First-principles data

Task: estimate the RPA, on RPBE's structures result for a Ca2 Pd2 Sb1(211) slab (#71) (sites: 2).
Answer: adsorption energy ΔE_ads of H at the random-phase approximation (RPA) level -0.62 eV, RPA adsorption energy of CO -0.64 eV and ΔE_H* − ΔE_CO* at the RPA level 0.02 eV

Q: What does r²SCAN with HSE06 band edges give for O_i in orthorhombic barium indate (remark: further charges may be stable)?
A: The unpaired electron count at charge -1 is 1 and the unpaired electron count at charge -2 is 0.00.

Task: estimate the PET-OMAD-S (machine-learned potential) result for tungsten phosphide (#194) (NiAs-type before relaxation).
Answer: formation energy per atom -0.4 eV per atom

Q: What does PBEsol give for a 2D sheet of Ga3 In3 S1 Te5 (remark: doubtful)?
A: The ionization energy is 5.1 eV.